Simulation summary

Crystal & Functional & Remark & Result \\
\hline
Ag(111)/Bi2O3(010) & r2SCAN+rVV10 with HSE06 band edges & - & Schottky barrier height for electrons 1.28 eV \\
ScPd3(110)/Si3Ge(112) [diamond structure (110)] & r2SCAN+rVV10 with HSE06 band edges & this method failed a lab check: a barrier's change between two metals on one substrate & Schottky barrier height for electrons 0.63 eV; Schottky barrier height for holes 0.20 eV \\
Ti3AlN(110)/MgTe2(110) & r2SCAN+rVV10 with HSE06 band edges & this method failed a lab check: a barrier's change between two metals on one substrate & Schottky barrier height for electrons 0.835 eV; Schottky barrier height for holes 0.907 eV \\
ZrNi on Ge(111) & r2SCAN with HSE06 band edges & this method failed its lab check & Schottky barrier height for electrons 0.39 eV; Schottky barrier height for holes 0.26 eV \\
WSi2(101)/CrN(100) & r2SCAN+rVV10 with HSE06 band edges & this method failed a lab check: a barrier's change between two metals on one substrate & Schottky barrier height for electrons 0.701 eV; Schottky barrier height for holes 0.917 eV \\
C2/m CuAl(10-1) on P-1 In4Sn3O12(001) & r2SCAN+rVV10 with HSE06 band edges & this method failed a lab check: a barrier's change between two metals on one substrate & Schottky barrier height for electrons -0.96 eV; Schottky barrier height for holes 3.74 eV \\
FeNi on SiGe(110) & r2SCAN with HSE06 band edges & this method failed its lab check & Schottky barrier height for electrons 0.82 eV; Schottky barrier height for holes 0.21 eV \\
FeRh(100)/Ca4P2O(001) & r2SCAN+rVV10 with HSE06 band edges & this method failed a lab check: a barrier's change between two metals on one substrate & Schottky barrier height for electrons 0.416 eV; Schottky barrier height for holes 1.62 eV \\
amorphous Sc0.6Zr0.4O1.24N0.31–GaN interface & r2SCAN with hybrid band edges & a learned potential made the glass; this method failed a lab check: barrier for electrons & conduction band offset (barrier for electrons) 1.164 eV \\
Nb3Ir on Ga2AsSb(110) & r2SCAN with HSE06 band edges & this method failed its lab check & Schottky barrier height for electrons 0.10 eV; Schottky barrier height for holes 0.31 eV \\
TaPd2 on GaN(000-1) & r2SCAN with HSE06 band edges & this method failed its lab check & Schottky barrier height for electrons 1.11 eV; Schottky barrier height for holes 2.05 eV \\
P63/m Nb3Te4(11-20) on P63/mmc Sc2O2S(0001) & r2SCAN+rVV10 with HSE06 band edges & this method failed a lab check: a barrier's change between two metals on one substrate & Schottky barrier height for electrons 0.95 eV; Schottky barrier height for holes 2.29 eV \\
amorphous SiO1.45N0.36–4H-SiC interface & r2SCAN with hybrid band edges & a learned potential made the glass; this method failed a lab check: barrier for electrons & conduction band offset (barrier for electrons) 2.499 eV \\
Zr3Al3C5(0001)/CdF2(111) & r2SCAN+rVV10 with HSE06 band edges & this method failed a lab check: a barrier's change between two metals on one substrate & Schottky barrier height for electrons 0.0471 eV; Schottky barrier height for holes 5.18 eV \\
NiB(110)/LaCuOS(102) & r2SCAN+rVV10 with HSE06 band edges & this method failed a lab check: a barrier's change between two metals on one substrate & Schottky barrier height for electrons 2.23 eV; Schottky barrier height for holes 0.623 eV \\
SrPd2(110)/La2Hf2O7(110) & r2SCAN+rVV10 with HSE06 band edges & this method failed a lab check: a barrier's change between two metals on one substrate & Schottky barrier height for electrons 1.70 eV; Schottky barrier height for holes 4.20 eV \\
monolayer MoSSe (S side down) on Nb(110) & r2SCAN+rVV10 with HSE06 band edges & this method failed a lab check: a barrier's change between two contacts, against spectra & Schottky barrier height for electrons 0.643 eV; Schottky barrier height for holes 1.305 eV \\
GdSi2 on Si(110), with Sn segregated at the interface & r2SCAN with HSE06 band edges & this method failed its lab check; 4f levels left out & Schottky barrier height for electrons 0.70 eV; Schottky barrier height for holes 0.42 eV \\
LaPd3(100)/BaSe3(100) & r2SCAN+rVV10 with HSE06 band edges & this method failed a lab check: a barrier's change between two metals on one substrate & Schottky barrier height for electrons 1.51 eV; Schottky barrier height for holes 0.34 eV \\
TiW(100) [bcc (100)]/6H SiC(10-10) & r2SCAN+rVV10 with HSE06 band edges & this method failed a lab check: a barrier's change between two metals on one substrate & Schottky barrier height for electrons 1.35 eV; Schottky barrier height for holes 1.56 eV \\
Nb(110)/SrTiN2(001) & r2SCAN+rVV10 with HSE06 band edges & this method failed a lab check: a barrier's change between two metals on one substrate & Schottky barrier height for electrons -0.06 eV; Schottky barrier height for holes 1.98 eV \\
Pm-3m Ni3Si(110) on Pbcn MgNb2O6(010) & r2SCAN+rVV10 with HSE06 band edges & this method failed a lab check: a barrier's change between two metals on one substrate & Schottky barrier height for electrons 1.23 eV; Schottky barrier height for holes 3.95 eV \\
Mg on AlP(001) & r2SCAN with HSE06 band edges & this method failed a lab check: a barrier's change between two contacts on one III–V crystal; this method failed a lab check: a barrier's change between two nitrides or other such compounds on Si or Ge & Schottky barrier height for electrons 0.67 eV; Schottky barrier height for holes 1.59 eV \\
MnCoSi on H-terminated diamond(111) & r2SCAN with HSE06 band edges & this method failed its lab check & Schottky barrier height for electrons 4.77 eV; Schottky barrier height for holes 0.52 eV \\